First-principles data

Compound & Symmetry & Case & Functional & Surface oxygen vacancy formation energy [eV] \\
\hline
Ti2VO6 & P42/mnm & element: O & r2SCAN+U & 1.77 \\